Experimental results

LiMn2O4 (spinel, Fd-3m, 56 atoms per cell) | measured | unit cell volume 561.5 Å³